We ran r²SCAN+rVV10 with HSE06 band edges on hexagonal chromium aluminum carbide (0001) on an orthorhombic La3TaO7 (110) substrate (remark: this method failed a lab check: a barrier's change between two metals on one substrate) and found that its n-type Schottky barrier height is 2.10 eV and its p-type Schottky barrier height is 2.82 eV. When Hf2Si on Ge(111) is calculated with r²SCAN with HSE06 band edges, the n-type Schottky barrier height is 0.60 eV and the p-type Schottky barrier height is 0.05 eV. When tantalum nitride (10-10) [P-6m2] on a rhombohedral RbSmS2 (10-14) substrate is calculated with r²SCAN+rVV10 with HSE06 band edges (remark: this method failed a lab check: a barrier's change between two metals on one substrate; 4f levels left out), the n-type Schottky barrier height is 1.47 eV and the p-type Schottky barrier height is 1.62 eV. We ran r²SCAN with HSE06 band edges on an Y3Si5 contact on silicon (111), with Mo segregation (remark: this method failed a lab check: a barrier's change on adding atoms) and found that its n-type Schottky barrier height is 0.376 eV and its p-type Schottky barrier height is 0.743 eV. We ran r²SCAN+rVV10 with HSE06 band edges on Rh(001) on Sr-ended SrHfO3(101) (orthorhombic perovskite structure) and found that its n-type Schottky barrier height is 2.76 eV. When cubic vanadium nitride (100) on a tetragonal barium tungstate (001) substrate is calculated with r²SCAN+rVV10 with HSE06 band edges (remark: this method failed a lab check: a barrier's change between two metals on one substrate), the n-type Schottky barrier height is 1.42 eV and the p-type Schottky barrier height is 4.80 eV. When a Zr5Si3 contact on SiGe (110) is calculated with r²SCAN with HSE06 band edges, the n-type Schottky barrier height is 0.616 eV and the p-type Schottky barrier height is 0.418 eV. When orthorhombic platinum digermanide (110) on a cubic indium phosphide (110) substrate is calculated with r²SCAN+rVV10 with HSE06 band edges (remark: this method failed a lab check: a barrier's change between two metals on one substrate), the n-type Schottky barrier height is 0.39 eV and the p-type Schottky barrier height is 0.99 eV. We ran r²SCAN+rVV10 with HSE06 band edges on cubic iron (110) on a cubic zirconium oxysulfide (110) substrate (remark: this method failed a lab check: a barrier's change between two metals on one substrate) and found that its n-type Schottky barrier height is 0.83 eV and its p-type Schottky barrier height is 2.65 eV. We ran r²SCAN+rVV10 with HSE06 band edges on rutile-structured tin dioxide (110) covered by copper (111) and found that its n-type Schottky barrier height is -0.01 eV. When Cu on SnO2 is measured, the Schottky barrier for electrons is 0.47 eV (298 K, photoresponse). We ran r²SCAN+rVV10 with HSE06 band edges on AlB2-type yttrium disilicide (10-10) on a hexagonal sodium arsenide (10-11) substrate (remark: this method failed a lab check: a barrier's change between two metals on one substrate) and found that its n-type Schottky barrier height is -0.08 eV and its p-type Schottky barrier height is 0.80 eV. When a platinum ditelluride contact to single-layer platinum diselenide is calculated with r²SCAN+rVV10 with HSE06 band edges (remark: this method failed a lab check: a barrier's change between two contacts, against spectra), the n-type Schottky barrier height is 0.531 eV and the p-type Schottky barrier height is 1.21 eV.